Simulation summary

When monoclinic titanium molybdenum carbide (Ti2Mo2C3) (C2/m, monoclinic) is calculated with DFT-r2SCAN, the color coordinate L* is 78, the CIELAB a* is 0.00, the CIELAB b* is 7 and the C* (CIELAB color) is 7.
When K3Fe2Cl9 (P-3m1) is calculated with r²SCAN+U+rVV10, the electron mass m* in the basal (ab) plane is 2.3 mₑ and the electron effective mass along [001] is 16 mₑ.
We ran DFT-r2SCAN on orthorhombic Ba1 F4 H2 O2 Te1 (110) (Pmn21, orthorhombic) (outermost layer half a layer of H2F2, subsurface F) and found that its surface energy σ is 0.36 J/m².
We ran r²SCAN with HSE06 band edges on interstitial Ge in CaGe2O5 (P-1) (in the growth that favours it most) (remark: further charges may be stable) and found that its defect formation enthalpy with the Fermi energy at midgap is 3.27 eV.
When the Li interstitial (Li_i) in 6H-SiC (under the most favorable growth conditions for the defect) is calculated with r²SCAN with HSE06 band edges, the formation energy at the VBM for charge state +1 is -0.17 eV and the formation energy at the VBM for charge state 0 is 2.67 eV.
We ran DFT-r2SCAN on orthorhombic scandium iron boride (ScFe4B2) (Cmmm, orthorhombic) and found that its saturation magnetization is 1.31 T and its spin polarization of the density of states at the Fermi level is -1 %.
We ran r²SCAN+rVV10 on orthorhombic lithium indium telluride (LiInTe2) (Pna21, orthorhombic) and found that its energy above the convex hull is 0.0 meV atom⁻¹, its E_coh per atom is 3.06 eV/atom, its density ρ is 4.77 g/cm3 and its heat of formation with spin-orbit effects included is -0.738 eV/atom. Measurements on LiInTe2 (tetragonal, I-42d) find a density of 4.87 g/cm³.
When trigonal Ga3 O14 Sb1 Si2 Sr3 (P321, trigonal) is calculated with DFT-r2SCAN, the high-frequency dielectric constant is 3.10, the ionic dielectric constant is 9.43, the real part of the refractive index is 1.76, the n_max − n_min is 0.025, the sub-bandgap reflectance is 0.076 and the α_e is 29.8 Å³ per formula unit.
We ran DFT-HSE06 on trigonal cesium aluminum molybdenum oxide (CsAlMo2O8) (P-3m1, trigonal) and found that its calculated direct band gap is 5.42 eV and its calculated E_g (with SOC) is 5.42 eV.
We ran DFT-r2SCAN on orthorhombic Mg3Rh13 intermetallic (Amm2, orthorhombic) and found that its saturation magnetization is 0.23 T and its spin polarization of the density of states at the Fermi level is 0.0 %.
When orthorhombic barium dysprosium cobalt oxide (BaDy2CoO5) (Immm, orthorhombic) is calculated with r²SCAN+U, the E_form is -3.17 eV/atom.
We ran HSE06 with spin–orbit coupling on Al0.8125Ga0.1875As0.75P0.25/AlGaAs (Al content 81.25%) on AlP(001) and found that its electron barrier from Al0.8125Ga0.1875As0.75P0.25 into Al0.8125Ga0.1875As is 0.058 eV, its hole barrier from Al0.8125Ga0.1875As0.75P0.25 into Al0.8125Ga0.1875As is -0.139 eV, its calculated band gap E_g of Al0.8125Ga0.1875As0.75P0.25 is 1.744 eV and its calculated band gap E_g of Al0.8125Ga0.1875As is 1.663 eV.
We ran DFT-HSE06 on monoclinic At1 Cl2 Cs1 Cu2 (P21/m, monoclinic) and found that its calculated direct band gap is 3.03 eV, its calculated E_g (with SOC) is 2.65 eV and its calculated direct band gap with SOC is 2.65 eV.
When orthorhombic francium silver copper chloride (FrAgCu2Cl4) (I222, orthorhombic) is calculated with r²SCAN+rVV10, the absolute value of the nuclear quadrupole coupling constant of copper is 43.2 MHz, the frequency of the uppermost Cu NQR line is 21.6 MHz, the main component V_zz of the EFG tensor at Cl is -7.99 ×10²¹ V/m², the quadrupole asymmetry parameter for chlorine is 0.94, the absolute value of the nuclear quadrupole coupling constant of chlorine is 15.8 MHz and the frequency of the uppermost Cl NQR line is 8.97 MHz.
We ran DFT-r2SCAN on monoclinic scandium platinum oxide (Sc6Pt2O) (P21/c, monoclinic) and found that its plasma frequency ω_p is 1.18 eV, its square root of the mean-square Fermi velocity is 1.92 ×10⁵ m/s, its product of resistivity and mean free path is 71.7 ×10⁻¹⁶ Ω m², its smallest intraband plasma frequency is 0.89 eV, its maximum plasma frequency is 1.39 eV and its resistivity × MFP along the best axis is 53.5 ×10⁻¹⁶ Ω m².
We ran DFT-r2SCAN on V4MnFe3 (P4/mmm) and found that its V 3d projected DOS at the Fermi level (states/eV per V atom) is 0.56, its Mn 3d projected DOS at the Fermi level (states/eV per Mn atom) is 0.28 and its Fe 3d projected DOS at the Fermi level (states/eV per Fe atom) is 0.34.